First-principles data

| compound | space group | theory | remark | electron effective mass m* [mₑ] |
|---|---|---|---|---|
| CsMnCmSe₃ | Cmcm, #63 | r2SCAN+rVV10 | - | 4.30 |
| K₃AgCr₂O₈ | P3̄m1, #164 | r²SCAN | - | 7.80 |
| C₁₄H₁₈Au₂Cl₄N₂ | C2/m, #12 | rVV10 | doubtful | 1.27 |
| ordered C₂NSBr₀.₅Cl₀.₅ | Pnma, #62 | r2SCAN+rVV10 | - | 5.90 |
| Li₂CuF₆ | Pnnm, #58 | r²SCAN | - | 24.00 |
| ordered GaTe₀.₅Se₀.₂₅S₀.₂₅ | R3m, #160 | r2SCAN+D3(BJ) | - | 0.18 |
| Ba2GdMoO6 | C2/m | r2SCAN+U | - | 0.82 |
| BiScCl6 | R-3 | PBEsol | - | 0.72 |